Computed values

crystal, space group, method, result, experiment
Sc2PtAg, "P4/mmm, No. 123", r2SCAN meta-GGA, interband ε2 at 0.5 eV 40; interband ε2 at 0.75 eV 15; interband ε2 at 1 eV 10; interband ε2 at 1.25 eV 8.6; interband ε2 at 1.5 eV 7.1; interband ε2 at 2 eV 5.9, -
Nb2O5, "P4_12_12, No. 92", HSE06 hybrid DFT, calculated bandgap energy 3.62 eV, Nb2O5 (phase not stated): band gap = 3.4 eV (approximate)
CaCoAlSi2, "I-4m2, No. 119", MACE-MPA-0 (machine-learned potential), frequency of the lowest Γ-point optical mode (negative values denote imaginary frequencies) 125.2 cm-1, -
SmSeCl, "Pmmn, No. 59", r2SCAN+rVV10, electron effective mass along a 0.63 m0; electron effective mass along c 0.95 m0; me* along b 1.0 m0, -